Computed values

* CrUO6 (C2): r2SCAN+U unit-cell volume 573.4 Å³, number of formula units Z 4
* Pb2STe (R-3m, rhombohedral): DFT-r2SCAN unit-cell volume (hexagonal axes) 366.3 Å³, number of formula units Z 3, volume per atom 30.52 Å³
* Al5As3InP3 (P1, triclinic): SevenNet-0+D3(BJ) (machine-learned potential) unit-cell volume (Z = 1) 266.8 Å³
* NiCoGaO4 (nickel cobalt gallium oxide) (P4122, tetragonal): r2SCAN+U unit-cell volume 270.5 Å³, number of atoms in the cell 28, volume per atom 9.660 Å³
* Ti-Mo-Ir compound Ti2MoIr (Fm-3m, cubic): PET-OMAD-S (machine-learned potential) unit-cell volume (Z = 4) 235.6 Å³
* AlB26C6MgN20Na (P3, trigonal): DFT-r2SCAN unit-cell volume (Z = 1) 545.0 Å³
* La3Co11Si4 (lanthanum cobalt silicide) (P-62m, hexagonal): DFT-PBE unit-cell volume 261.4 Å³, number of atoms in the cell 18, volume per atom 14.52 Å³
* C6H4INO (P21, monoclinic): rVV10 unit-cell volume 323.6 Å³, number of formula units Z 2
* BaNiAs (barium nickel arsenide) (Cmce, orthorhombic): DFT-PBEsol unit-cell volume (24 atoms) 565.0 Å³, volume per atom 23.54 Å³
* Ca2CrTiO6 (calcium chromium titanium oxide) (P21/c, monoclinic): r2SCAN+U unit-cell volume (Z = 2) 216.8 Å³
* Li10Rh2H7 (lithium rhodium hydride) (P-3m1, trigonal): DFT-r2SCAN unit-cell volume (Z = 1) 177.8 Å³
* Ti-Ta-Ir-Co compound TiTaIrCo5 (Pmm2, orthorhombic): PET-OMat-S (machine-learned potential) unit-cell volume (Z = 1) 98.30 Å³
* B2 GaNi: revPBE unit-cell volume 25.34 Å³, number of atoms in the cell 2, volume per atom 12.67 Å³
* HfOS (P4/nmm): DFT-r2SCAN unit-cell volume (6 atoms) 80.07 Å³
* HgZn4STe4 (I-4): MACE-MPA-0 (machine-learned potential) unit-cell volume (20 atoms) 576.8 Å³, volume per atom 28.84 Å³
* CsRbNaPO4 (P213): DFT-r2SCAN unit-cell volume (Z = 4) 570.2 Å³
* O8Si3W (Cmmm, orthorhombic): DFT-PBEsol unit-cell volume 209.8 Å³, number of atoms in the cell 24
* Ti2PtSi2 (Immm): DFT-HSE06 unit-cell volume 148.1 Å³, number of atoms in the cell 10
* Co3Ge2SiTi3 (P-6, hexagonal): DFT-PBE unit-cell volume 121.9 Å³, number of formula units Z 1
* In2Ga2SSe3 (P3m1): PBE+D3(BJ) unit-cell volume 210.2 Å³, number of formula units Z 1
* Hf13Ta3N16 (Pm-3m): DFT-r2SCAN unit-cell volume 729.6 Å³, number of atoms in the cell 64
* NiMnSe2 (nickel manganese selenide) (C2, monoclinic): DFT-r2SCAN unit-cell volume 353.8 Å³, number of atoms in the cell 16
* CaZn2N2 (calcium zinc nitride) (P-3m1, trigonal): AM05 unit-cell volume (Z = 1) 60.40 Å³
* CrF3 (chromium fluoride) (P6/mmm, hexagonal): r2SCAN+U unit-cell volume (12 atoms) 177.8 Å³
* Ba2Mg3Bi3 (P63/mcm): DFT-PBEsol unit-cell volume 554.2 Å³, number of formula units Z 2
* Rb2Pt3Te4 (rubidium platinum telluride) (Fmmm, orthorhombic): r2SCAN+rVV10 unit-cell volume 1115 Å³, number of atoms in the cell 36
* CaI2O2Zr (P4mm, tetragonal): PBE+D3(BJ) unit-cell volume 131.8 Å³, number of formula units Z 1
* MgCd3S3Se (P3m1): AM05 unit-cell volume 202.9 Å³, number of formula units Z 1
* rhombohedral MoS2: PET-OMAD-S+D3(BJ) (machine-learned potential) unit-cell volume (hexagonal axes, 9 atoms) 145.5 Å³
* CsY3S4 (cesium yttrium sulfide) (R-3m, rhombohedral): r2SCAN+rVV10 unit-cell volume (hexagonal axes) 588.0 Å³, number of formula units Z 3
* GdISe (Pmmn, orthorhombic): r2SCAN+rVV10 unit-cell volume (Z = 2) 215.6 Å³
* S2SeY2 (Immm, orthorhombic): SevenNet-l3i5 (machine-learned potential) unit-cell volume (10 atoms) 279.9 Å³